orthorhombic Mn$_2$Ni$_2$GeSi [Pmc2$_1$, #26]; r2SCAN; unit cell volume: 150.6 Å³; number of formula units Z: 2
orthorhombic Hf$_6$Mn$_3$NiIr$_2$ [Immm, #71]; r2SCAN; unit cell volume: 389.5 Å³; number of atoms in the cell: 24
tetragonal ZrOS; LDA; unit cell volume: 78.76 Å³; number of formula units Z: 2
trigonal Cu$_3$Ga$_3$Al [P$\bar{3}$m1, #164]; r2SCAN; unit cell volume (14 atoms): 211.3 Å³
monoclinic Rh$_3$PdB$_2$ [Pm, #6]; r2SCAN; unit cell volume: 72.60 Å³; number of atoms in the cell: 6
tetragonal CsRbCa$_2$P$_2$ [P4mm, #99]; LDA; unit cell volume: 187.2 Å³; number of atoms in the cell: 6
tetragonal Ni$_3$Pd [I4/mmm, #139]; EAM (force field); unit cell volume: 96.17 Å³; number of formula units Z: 2
Ge3C [Cm]; PBE; unit cell volume: 280.9 Å³; number of formula units Z: 4
monoclinic Ba$_4$CuGaSi$_2$ [Cm, #8]; r2SCAN; unit cell volume (Z = 2): 519.7 Å³; volume per atom: 32.48 Å³
monoclinic Hg$_4$O$_2$TeS [Cm, #8]; HSE06; unit cell volume (16 atoms): 364.5 Å³; volume per atom: 22.78 Å³
cubic ScPd$_2$Bi [Fm$\bar{3}$m, #225]; r2SCAN; unit cell volume (16 atoms): 301.0 Å³; volume per atom: 18.81 Å³
orthorhombic SiS$_2$; B3LYP (remark: it relaxed far from the starting structure); unit cell volume: 909.8 Å³; number of formula units Z: 4